First-principles data

## AlYSi [P6₃/mmc]
r2SCAN meta-GGA results
magnetic moment: 0.00 μB per formula unit

## ZnPt₂RhBa₈ [P2/m]
r2SCAN meta-GGA results
total magnetic moment per formula unit: 0.26 μB

## Ir₃WTi₄ [P4/mmm]
r2SCAN meta-GGA results
magnetic moment: 0.00 μB/formula unit

## MnMgS₂ [Pnnm]
r2SCAN meta-GGA results
total spin moment per formula unit: 0.00 μB

## MoCu₂I₆ [R-3]
HSE06 hybrid DFT results
remark: another spin order may be lower
net magnetic moment: 2.01 μB per formula unit

## GaIn₃GeTe₄ [Pa-3]
r2SCAN+rVV10 results
total magnetic moment: 0.00 μB/formula unit

## TeS₅ [C2]
r2SCAN+rVV10 results
total magnetic moment per formula unit: 0.00 μB

## Cr3MnSi4 [R3]
LAK results
remark: doubtful
total magnetic moment: 5.80 μB per formula unit

## CrNbO4 [Cmmm]
WC results
remark: other calculations of this phase find no net moment
net moment per formula unit: 2.99 μB

## AuRhFe [P4/nmm]
DFT (PBEsol) results
remark: another spin order may be lower
net magnetic moment: 2.92 μB per formula unit

## CrZn₂Ge₂ [Imm2]
DFT (PBEsol) results
remark: another spin order may be lower
total magnetic moment per formula unit: 1.83 μB

## FeTe₂O₅Br [P2₁/c]
LAK results
net magnetic moment: 0.00 μB per formula unit

## Ta₅As₄Se [P-6m2]
r2SCAN meta-GGA results
total magnetic moment per formula unit: 0.00 μB

## Sr15MgGe16O48 [Cm]
r2SCANh results
magnetic moment per formula unit: 0.00 μB

## InRh₂Ca₂ [Immm]
r2SCAN meta-GGA results
total spin moment per formula unit: 0.00 μB

## W₈Ta₃N₁₈ [Amm2]
DFT (PBEsol) results
net moment: 0.00 μB/formula unit

## Zr₂VSe₂S₄ [C2/m]
DFT-LDA results
remark: another spin order may be lower
total magnetic moment: 1.03 μB per formula unit

## YZnAl [P63mc]
r2SCAN meta-GGA results
net moment: 0.00 μB/formula unit

## V2MnS4Se2 [P3m1]
r2SCAN+rVV10 results
remark: another spin order may be lower
magnetic moment: 4.83 μB per formula unit

## GeVF5 [C2/c]
r2SCAN+U results
total magnetic moment per formula unit: 2.00 μB

## TiCaNaF₆ [P-31c]
r2SCAN meta-GGA results
remark: the magnetic order is undecided
total magnetic moment per formula unit: 1.00 μB

## FeSrBa₂O₆ [Fm-3m]
MS-PBEl results
magnetic moment: 4.0 μB per formula unit

## PtThGe [Amm2]
r2SCAN meta-GGA results
total magnetic moment: 0.00 μB/formula unit

## IrMg₂O₄ [P2/m]
r2SCAN meta-GGA results
magnetic moment per formula unit: 0.99 μB